Computed values

As2CsK2RbZn (R3m) | HSE06 | calculated lowest direct band-gap energy E_dir: 1.318 eV
BiCo2BP2O10 (P21/m), (011) surface, ending in O over O, O and P | r²SCAN+U | outward displacement of the outermost O atoms relative to the slab centre: -0.03 Å